1. rhombohedral SrMn2Sb2O7 in R32: r2SCAN meta-GGA (remark: another spin order may be lower) net moment per formula unit 8.00 μB
2. MnAl3N4 in Cm: r2SCAN meta-GGA (remark: the magnetic order is undecided) magnetic moment per formula unit 0.00 μB
3. orthorhombic Ir9Zn5GaSi3 in Amm2: r2SCAN meta-GGA magnetic moment 0.00 μB per formula unit
4. orthorhombic Ag2BiO3 in Pnn2: r2SCAN meta-GGA total magnetization 0.00 μB per formula unit